First-principles data

We ran r2SCAN+rVV10 with HSE06 band edges on a P6$_3$/mmc Hf(0001)/Fd$\bar{3}$m C(110) stack, coincidence cell 4 (remark: this method failed a lab check: a barrier's change between two metals on one substrate) and found that its n-type Schottky barrier is 4.45 eV and its p-type Schottky barrier is 0.855 eV.
We ran r2SCAN with HSE06 band edges on Zr on AlGaSb2(110) (remark: this method failed a lab check: a barrier's change between two contacts on one III–V crystal; this method failed a lab check: a barrier's change between two nitrides or other such compounds on Si or Ge) and found that its n-type Schottky barrier is 0.46 eV and its p-type Schottky barrier is 0.38 eV.
We ran r2SCAN+rVV10 with HSE06 band edges on an Im$\bar{3}$m V(100)/4H SiC(10$\bar{1}$0) stack (remark: this method failed a lab check: a barrier's change between two metals on one substrate) and found that its n-type Schottky barrier is 1.51 eV and its p-type Schottky barrier is 1.63 eV.
We ran r2SCAN+rVV10 with HSE06 band edges on the Rh(001)/MgGa$_2$O$_4$(001) interface and found that its n-type Schottky barrier is 2.05 eV.
When ZnO(000$\bar{1}$) with a ZrOs$_2$ overlayer is calculated with r2SCAN with HSE06 band edges (remark: this method failed its lab check), the n-type Schottky barrier is -0.15 eV and the p-type Schottky barrier is 2.65 eV.
When an I4/mcm Nb$_5$Si$_3$(100)/Ia$\bar{3}$ In$_2$O$_3$(100) stack is calculated with r2SCAN+rVV10 with HSE06 band edges (remark: this method failed a lab check: a barrier's change between two metals on one substrate), the n-type Schottky barrier is -0.29 eV and the p-type Schottky barrier is 2.89 eV.
When 3C-SiC(110) with a HfH$_2$ overlayer is calculated with r2SCAN with HSE06 band edges (remark: this method failed its lab check), the n-type Schottky barrier is 0.62 eV and the p-type Schottky barrier is 1.60 eV.
We ran r2SCAN+rVV10 with HSE06 band edges on a Fm$\bar{3}$m Fe$_3$Al(111)/R3m MoS$_2$(0001) stack (remark: this method failed a lab check: a barrier's change between two metals on one substrate) and found that its n-type Schottky barrier is 0.58 eV and its p-type Schottky barrier is 0.83 eV.
We ran r2SCAN with hybrid band edges on SiGe with an a-B$_2$O$_3$ overlayer (remark: a learned potential made the glass; this method failed its lab check) and found that its conduction band offset (CBO, barrier for electrons) is 4.162 eV and its valence band offset (VBO, barrier for holes) is 5.341 eV.
We ran r2SCAN+rVV10 with HSE06 band edges on the Ni(001)/TiO2-terminated SrTiO$_3$(001) interface and found that its n-type Schottky barrier is 0.355 eV.
When P63/mmc Ti2AlN(0001) on Cmc21 Si2N2O(110) is calculated with r2SCAN+rVV10 with HSE06 band edges (remark: this method failed a lab check: a barrier's change between two metals on one substrate), the n-type Schottky barrier is 2.96 eV and the p-type Schottky barrier is 3.69 eV.
We ran r2SCAN+rVV10 with HSE06 band edges on the Ru(0001)/Pb-terminated PbTiO$_3$(100) interface and found that its n-type Schottky barrier is 1.04 eV.
We ran r2SCAN+rVV10 with HSE06 band edges on an I4/mmm WSi$_2$(001)/Fm$\bar{3}$m GeTe(100) stack (remark: this method failed a lab check: a barrier's change between two metals on one substrate) and found that its n-type Schottky barrier is 0.33 eV and its p-type Schottky barrier is -0.04 eV.
We ran r2SCAN with HSE06 band edges on AlGaSb$_2$(001) with a Ti$_5$Si$_3$ overlayer (remark: this method failed a lab check: a barrier's change between two contacts on one III–V crystal; this method failed a lab check: a barrier's change between two nitrides or other such compounds on Si or Ge) and found that its n-type Schottky barrier is 0.57 eV and its p-type Schottky barrier is 0.28 eV.
When NiSi on Si(110), with segregated Ti is calculated with r2SCAN with HSE06 band edges (remark: this method failed its lab check), the n-type Schottky barrier is 0.38 eV and the p-type Schottky barrier is 0.74 eV.
When the Ta(111)/1L MoTe$_2$ junction is calculated with r2SCAN+rVV10 with HSE06 band edges (remark: this method failed a lab check: a barrier's change between two contacts, against spectra), the n-type Schottky barrier is 0.652 eV and the p-type Schottky barrier is 0.724 eV.
We ran r2SCAN+rVV10 with HSE06 band edges on a P2$_1$/m HfTe$_3$(001)/F$\bar{4}$3m AlAs(100) stack, coincidence cell 2 (remark: this method failed a lab check: a barrier's change between two metals on one substrate) and found that its n-type Schottky barrier is 1.66 eV and its p-type Schottky barrier is 0.323 eV.
We ran r2SCAN with HSE06 band edges on Ag3In on Ge(110) (remark: this method failed its lab check) and found that its n-type Schottky barrier is 0.72 eV and its p-type Schottky barrier is -0.06 eV.
We ran r2SCAN with HSE06 band edges on O-terminated diamond(110) with a Pd$_5$B$_2$ overlayer (remark: this method failed its lab check) and found that its n-type Schottky barrier is 2.98 eV and its p-type Schottky barrier is 2.31 eV.
When Eu on 4H-SiC(0001) is calculated with r2SCAN with HSE06 band edges (remark: this method failed its lab check), the n-type Schottky barrier is 0.86 eV and the p-type Schottky barrier is 2.27 eV.
We ran r2SCAN+rVV10 with HSE06 band edges on a P6$_3$/mmc Re(0001)/P2$_1$/c As$_2$Se$_3$(010) stack (remark: this method failed a lab check: a barrier's change between two metals on one substrate) and found that its n-type Schottky barrier is 1.00 eV and its p-type Schottky barrier is 0.963 eV.
We ran r2SCAN+rVV10 with HSE06 band edges on P6/mmm YCo5(10-10) on R-3 CaMgC2O6(10-14) (remark: this method failed a lab check: a barrier's change between two metals on one substrate) and found that its n-type Schottky barrier is 1.96 eV and its p-type Schottky barrier is 5.24 eV.
When an I4/mmm In(101)/Fm$\bar{3}$m NaCl(100) stack is calculated with r2SCAN+rVV10 with HSE06 band edges (remark: this method failed a lab check: a barrier's change between two metals on one substrate), the n-type Schottky barrier is 2.55 eV and the p-type Schottky barrier is 4.14 eV.
We ran r2SCAN with HSE06 band edges on β-Ga$_2$O$_3$(001) with a RhSn overlayer (remark: this method failed its lab check) and found that its n-type Schottky barrier is 1.07 eV and its p-type Schottky barrier is 3.12 eV.